DFT results

With r2SCAN meta-GGA, we obtain for RhY<sub>3</sub>Ge<sub>3</sub> (C2/m, monoclinic) an elastic constant (C44) of 70.1 GPa, an elastic constant (C55) of 46.0 GPa, an elastic constant (C66) of 68.0 GPa, an elastic constant (C15) of -6.1 GPa, an elastic constant (C25) of 1.7 GPa and an elastic constant (C35) of 1.2 GPa. Calculations on La2Ga3Si (Pmm2) with r2SCAN meta-GGA yield a plasma frequency of 3.52 eV, a rms Fermi velocity of 5.40 ×10⁵ m/s, a resistivity times mean free path of 22.3 ×10⁻¹⁶ Ω m², a lowest plasma frequency of 3.13 eV, a highest plasma frequency of 3.88 eV and a resistivity times mean free path along best axis of 18.5 ×10⁻¹⁶ Ω m².